Computed values

r2SCAN run on Mg2Ni3Sn (P63/mmc) finished: volume of the unit cell (Z = 2) = 178.2 Å³, volume per atom = 14.85 Å³
SevenNet-0 (machine-learned potential) run on Pb2HgCl6 (I4/mmm) finished: unit-cell volume = 514.6 Å³, number of atoms in the cell = 18